| crystal | space group | system | method | remark | result |
|---|---|---|---|---|---|
| 2H-AlN | - | Zr-on-Al substitution neighboring a Ga-on-Al substitution | HSE06 | - | defect magnetic moment μ in the q = +1 state 0 μ_B; defect magnetic moment μ in the q = 0 state 1 μ_B |
| anatase (O₂Ti) | - | Mg-on-Ti substitution neighboring an Al-on-Ti substitution | HSE06 | the host may rearrange around Al_Ti–Mg_Ti(0) | defect magnetic moment μ in the q = 0 state 1 μ_B |
| zinc-blende InP | F-43m, #216 | Si-on-In substitution neighboring a S-on-P substitution | HSE06 | - | defect magnetic moment μ in the q = +2 state 0 μ_B; defect magnetic moment μ in the q = +1 state 1 μ_B |
| monoclinic Ga₂O₃ | - | Li-on-Ga substitution neighboring a C-on-O substitution | HSE06 | C_O–Li_Ga(-1) has rearranged away from the named sites | defect magnetic moment μ in the q = -1 state 1 μ_B |
| hexagonal La₂O₃ | P-3m1, #164 | La monovacancy | HSE06 | - | defect magnetic moment μ in the q = -3 state 0 μ_B |
| alpha-quartz SiO2 | P3221 | C on O's site next to a vacancy of O | HSE06 | C_O–v_O(+1) has rearranged away from the named sites | defect magnetic moment μ in the q = +1 state 1 μ_B |
| α-quartz GeO2 | P3121 | Si on Ge's site next to a vacancy of Ge | HSE06 | Si_Ge–v_Ge(-4) may not be converged; Si_Ge–v_Ge can rearrange into a lower defect | defect magnetic moment μ in the q = -4 state 0 μ_B |
| β-N₄Si₃ | P6₃/m, #176 | Mg-on-Si substitution neighboring a C-on-Si substitution | HSE06 | the host may rearrange around C_Si–Mg_Si(+1) | defect magnetic moment μ in the q = +1 state 1 μ_B |
| baddeleyite-type HfO₂ | - | Hf monovacancy neighboring a W-on-Hf substitution | HSE06 | W_Hf–v_Hf(+2) can rearrange into a lower defect; the host may rearrange around W_Hf–v_Hf(+2); a lower state of W_Hf–v_Hf(+2) may be missing; W_Hf–v_Hf can rearrange into a lower defect | defect magnetic moment μ in the q = +2 state 2 μ_B |
| θ-Al₂O₃ | C2/m, #12 | F-on-O substitution | HSE06 | - | defect magnetic moment μ in the q = +1 state 0 μ_B; defect magnetic moment μ in the q = -1 state 0 μ_B |
| zircon-type O₄SiZr | - | Y-on-Zr substitution neighboring an Al-on-Si substitution | HSE06 | - | defect magnetic moment μ in the q = 0 state 2 μ_B; defect magnetic moment μ in the q = -1 state 1 μ_B; defect magnetic moment μ in the q = -2 state 0 μ_B |
| 4H-CSi | - | N-on-C substitution neighboring a Mg-on-Si substitution | HSE06 | - | defect magnetic moment μ in the q = +1 state 2 μ_B; defect magnetic moment μ in the q = 0 state 1 μ_B; defect magnetic moment μ in the q = -1 state 0 μ_B |
| diamond cubic Si | - | F interstitial neighboring a substitutional Al atom | HSE06 | - | defect magnetic moment μ in the q = 0 state 0 μ_B |
| wurtzite ZnO | P63mc | Al on Zn's site next to Ga on Zn's site | HSE06 | - | defect magnetic moment μ in the q = +2 state 0 μ_B |
| HfSiO4 | I41/amd | Ti on Hf's site next to a vacancy of Si | HSE06 | Ti_Hf–v_Si(-4) may not be converged; Ti_Hf–v_Si can rearrange into a lower defect | defect magnetic moment μ in the q = -4 state 0 μ_B |
| CaF2 | Fm-3m | O on F's site next to interstitial F | HSE06 | - | defect magnetic moment μ in the q = -1 state 1 μ_B |